crystal  space group  method  volume of the conventional unit cell (hexagonal axes) [Å³]  number of formula units Z
EuNiCu$_2$  R3m, #160  PBEsol  206.6  3